Calculated properties

Crystal  Symmetry  Functional  Result
Pd₅Au₂In  I4/mmm, no. 139  r2SCAN  formation energy relative to the convex hull 2 meV atom⁻¹; E_coh per atom 4.02 eV per atom; DOS(EF) 0.51 per eV per atom; bare Sommerfeld coefficient 9.68 mJ/(mol K²); calculated density 13.47 g/cm³; energy of formation including the spin-orbit interaction -0.309 eV per atom
Hf₃CrAl₃Ge₂  P6̄2m, no. 189  r2SCAN  formation energy relative to the convex hull 103 meV atom⁻¹; E_coh per atom 5.00 eV per atom; DOS(EF) 0.68 per eV per atom; bare Sommerfeld coefficient 14.31 mJ/(mol K²); calculated density 8.87 g/cm³; energy of formation including the spin-orbit interaction -0.439 eV per atom
Sc₄Cr₂Si₃C₃  C2/c, no. 15  r2SCAN  formation energy relative to the convex hull 56 meV atom⁻¹; E_coh per atom 5.53 eV per atom; DOS(EF) 0.26 per eV per atom; bare Sommerfeld coefficient 7.4 mJ/(mol K²); calculated density 4.01 g/cm³
BiInS₂  C2/m, no. 12  r2SCAN+rVV10  formation energy relative to the convex hull 32 meV atom⁻¹; E_coh per atom 3.39 eV per atom; DOS(EF) 0.03 per eV per atom; bare Sommerfeld coefficient 0.28 mJ/(mol K²); calculated density 6.05 g/cm³; energy of formation including the spin-orbit interaction -0.529 eV per atom
YMoN2  Pnma  r2SCAN  formation energy relative to the convex hull 0.0 meV atom⁻¹; E_coh per atom 6.14 eV per atom; DOS(EF) 0.08 per eV per atom; bare Sommerfeld coefficient 0.72 mJ/(mol K²); calculated density 7.37 g/cm³
MgCo₂B₂  I4/mmm, no. 139  r2SCAN  formation energy relative to the convex hull 13 meV atom⁻¹; E_coh per atom 4.94 eV per atom; DOS(EF) 0.21 per eV per atom; bare Sommerfeld coefficient 2.50 mJ/(mol K²); calculated density 5.65 g/cm³
TaNiRhPt  I-4m2  r2SCAN  formation energy relative to the convex hull 31 meV atom⁻¹; E_coh per atom 6.53 eV per atom; DOS(EF) 0.70 per eV per atom; bare Sommerfeld coefficient 6.60 mJ/(mol K²); calculated density 15.76 g/cm³; energy of formation including the spin-orbit interaction -0.603 eV per atom
Na₂CeCu₂Te₄  C2/m, no. 12  r2SCAN+rVV10  formation energy relative to the convex hull 36 meV atom⁻¹; E_coh per atom 3.65 eV per atom; DOS(EF) 0.47 per eV per atom; bare Sommerfeld coefficient 9.90 mJ/(mol K²); calculated density 5.57 g/cm³; energy of formation including the spin-orbit interaction -0.880 eV per atom
Cs₃Te₂₂  I4/m, no. 87  r2SCAN+rVV10  formation energy relative to the convex hull 12 meV atom⁻¹; E_coh per atom 2.57 eV per atom; DOS(EF) 0.25 per eV per atom; bare Sommerfeld coefficient 14.8 mJ/(mol K²); calculated density 5.69 g/cm³; energy of formation including the spin-orbit interaction -0.277 eV per atom
MgHf₄GaC₂  P6̄m2, no. 187  r2SCAN  formation energy relative to the convex hull 70 meV atom⁻¹; E_coh per atom 6.34 eV per atom; DOS(EF) 0.39 per eV per atom; bare Sommerfeld coefficient 7.36 mJ/(mol K²); calculated density 10.03 g/cm³; energy of formation including the spin-orbit interaction -0.691 eV per atom
ZrMn3Pt12  P4/mmm  r2SCAN  formation energy relative to the convex hull 5 meV atom⁻¹; E_coh per atom 5.89 eV per atom; DOS(EF) 0.68 per eV per atom; bare Sommerfeld coefficient 25.8 mJ/(mol K²); calculated density 17.62 g/cm³; energy of formation including the spin-orbit interaction -0.641 eV per atom
Cu₆MgOF₁₁  P1, no. 1  r2SCAN  formation energy relative to the convex hull 93 meV atom⁻¹; E_coh per atom 3.88 eV per atom; DOS(EF) 0.41 per eV per atom; bare Sommerfeld coefficient 18.4 mJ/(mol K²); calculated density 4.52 g/cm³
Mn₂BrCl₄  Fdd2, no. 43  r2SCAN+U+rVV10  formation energy relative to the convex hull 126 meV atom⁻¹; DOS(EF) 0.17 per eV per atom; bare Sommerfeld coefficient 2.87 mJ/(mol K²); calculated density 3.28 g/cm³
VCrP₂  Pmc2₁, no. 26  r2SCAN  formation energy relative to the convex hull 5 meV atom⁻¹; E_coh per atom 4.47 eV per atom; DOS(EF) 0.07 per eV per atom; bare Sommerfeld coefficient 0.64 mJ/(mol K²); calculated density 4.84 g/cm³
Mg₄IrAg₃  P4/mmm, no. 123  r2SCAN  formation energy relative to the convex hull 0.0 meV atom⁻¹; E_coh per atom 3.08 eV per atom; DOS(EF) 0.26 per eV per atom; bare Sommerfeld coefficient 4.88 mJ/(mol K²); calculated density 7.44 g/cm³; energy of formation including the spin-orbit interaction -0.253 eV per atom
Hf₂Co₂Zn₃  C2/m, no. 12  r2SCAN  formation energy relative to the convex hull 66 meV atom⁻¹; E_coh per atom 4.01 eV per atom; DOS(EF) 0.50 per eV per atom; bare Sommerfeld coefficient 8.26 mJ/(mol K²); calculated density 10.55 g/cm³; energy of formation including the spin-orbit interaction -0.210 eV per atom
FeIr₅  Cm, no. 8  r2SCAN  formation energy relative to the convex hull 54 meV atom⁻¹; E_coh per atom 6.75 eV per atom; DOS(EF) 0.91 per eV per atom; bare Sommerfeld coefficient 12.90 mJ/(mol K²); calculated density 20.15 g/cm³; energy of formation including the spin-orbit interaction -0.034 eV per atom
RhZn3Ga  P213  r2SCAN  formation energy relative to the convex hull 37 meV atom⁻¹; E_coh per atom 2.86 eV per atom; DOS(EF) 0.21 per eV per atom; bare Sommerfeld coefficient 2.50 mJ/(mol K²); calculated density 8.60 g/cm³
CaCuAu₁₁  C2/m, no. 12  r2SCAN  formation energy relative to the convex hull 21 meV atom⁻¹; E_coh per atom 3.56 eV per atom; DOS(EF) 0.25 per eV per atom; bare Sommerfeld coefficient 7.7 mJ/(mol K²); calculated density 15.6 g/cm³; energy of formation including the spin-orbit interaction -0.201 eV per atom
SrPt₂SbAs  P4/nmm, no. 129  r2SCAN  formation energy relative to the convex hull 14 meV atom⁻¹; E_coh per atom 4.59 eV per atom; DOS(EF) 0.53 per eV per atom; bare Sommerfeld coefficient 6.25 mJ/(mol K²); calculated density 10.32 g/cm³; energy of formation including the spin-orbit interaction -0.851 eV per atom
Zr₆CrSn₂  P6̄2m, no. 189  r2SCAN  formation energy relative to the convex hull 48 meV atom⁻¹; E_coh per atom 5.23 eV per atom; DOS(EF) 0.70 per eV per atom; bare Sommerfeld coefficient 14.85 mJ/(mol K²); calculated density 6.96 g/cm³; energy of formation including the spin-orbit interaction -0.329 eV per atom
CaPdAuGe₂  I4̄m2, no. 119  r2SCAN  formation energy relative to the convex hull 52 meV atom⁻¹; E_coh per atom 4.06 eV per atom; DOS(EF) 0.41 per eV per atom; bare Sommerfeld coefficient 4.85 mJ/(mol K²); calculated density 8.30 g/cm³; energy of formation including the spin-orbit interaction -0.596 eV per atom
ZrCrMn  Imma, no. 74  r2SCAN  formation energy relative to the convex hull 48 meV atom⁻¹; E_coh per atom 4.17 eV per atom; DOS(EF) 0.86 per eV per atom; bare Sommerfeld coefficient 6.09 mJ/(mol K²); calculated density 6.63 g/cm³
MgPd₅Se  P4/mmm, no. 123  r2SCAN  formation energy relative to the convex hull 0.0 meV atom⁻¹; E_coh per atom 3.97 eV per atom; DOS(EF) 0.35 per eV per atom; bare Sommerfeld coefficient 5.67 mJ/(mol K²); calculated density 9.44 g/cm³
Zr₂IrPt  Pmc2₁, no. 26  r2SCAN  formation energy relative to the convex hull 8 meV atom⁻¹; E_coh per atom 7.13 eV per atom; DOS(EF) 0.79 per eV per atom; bare Sommerfeld coefficient 7.44 mJ/(mol K²); calculated density 12.6 g/cm³; energy of formation including the spin-orbit interaction -1.072 eV per atom
CaMgIn₂  P4/mmm, no. 123  r2SCAN  formation energy relative to the convex hull 75 meV atom⁻¹; E_coh per atom 2.52 eV per atom; DOS(EF) 0.46 per eV per atom; bare Sommerfeld coefficient 4.36 mJ/(mol K²); calculated density 4.85 g/cm³
Ra₂FeThO₆  Fm3̄m, no. 225  r2SCAN+U  formation energy relative to the convex hull 60 meV atom⁻¹; DOS(EF) 0.16 per eV per atom; bare Sommerfeld coefficient 3.8 mJ/(mol K²); calculated density 8.87 g/cm³; energy of formation including the spin-orbit interaction -2.853 eV per atom
SrAu₂Al  Pnma, no. 62  r2SCAN  formation energy relative to the convex hull 0.0 meV atom⁻¹; E_coh per atom 3.81 eV per atom; DOS(EF) 0.39 per eV per atom; bare Sommerfeld coefficient 3.68 mJ/(mol K²); calculated density 9.16 g/cm³; energy of formation including the spin-orbit interaction -0.774 eV per atom
Ba₂Ga₅Al₃  Ibam, no. 72  r2SCAN  formation energy relative to the convex hull 16 meV atom⁻¹; E_coh per atom 3.34 eV per atom; DOS(EF) 0.23 per eV per atom; bare Sommerfeld coefficient 5.5 mJ/(mol K²); calculated density 5.16 g/cm³
HfPt₂Au  P4/mmm, no. 123  r2SCAN  formation energy relative to the convex hull 64 meV atom⁻¹; E_coh per atom 6.17 eV per atom; DOS(EF) 0.26 per eV per atom; bare Sommerfeld coefficient 2.48 mJ/(mol K²); calculated density 18.59 g/cm³; energy of formation including the spin-orbit interaction -0.862 eV per atom
Au₄InSi  P1̄, no. 2  r2SCAN  formation energy relative to the convex hull 7 meV atom⁻¹; E_coh per atom 3.56 eV per atom; DOS(EF) 0.27 per eV per atom; bare Sommerfeld coefficient 3.84 mJ/(mol K²); calculated density 13.13 g/cm³; energy of formation including the spin-orbit interaction -0.108 eV per atom
Ba5Zn5Ga2  C2/m  r2SCAN  formation energy relative to the convex hull 83 meV atom⁻¹; E_coh per atom 2.16 eV per atom; DOS(EF) 0.66 per eV per atom; bare Sommerfeld coefficient 18.6 mJ/(mol K²); calculated density 4.82 g/cm³